DFT results

Compound; Space group; System; Functional; Remark; Volume [Å³/atom]
Zr5Al3; I4/mcm; -; MACE-MPA-0 (machine-learned potential); -; 20.6
D022 vanadium trialuminide; No. 139; biaxially strained by -1% in the (110) plane; WC; -; 14.3
rhombohedral IrNd₆O₁₂; No. 148; -; PBEsol; doubtful; 14.0
trigonal AlCo₂; No. 164; -; r2SCAN; -; 11.5
orthorhombic WSiC₂; No. 31; -; r2SCAN; -; 11.6
tetragonal ordered In₀.₂₅Ga₀.₅Al₀.₂₅Sb; No. 111; biaxially strained by +1% in the (001) plane; optB88-vdW; -; 32.3
tetragonal GaZn₂Pd₄Mg; No. 123; -; PBEsol; -; 14.2
orthorhombic SnHf₂O; No. 43; under an applied pressure of 6 GPa; PET-OMat-S (machine-learned potential); -; 17.5